Calculated properties

CrVTeBr3 (Pm) | r²SCAN+U+rVV10 | unit-cell volume (6 atoms) 160.2 Å³ | volume per atom 26.70 Å³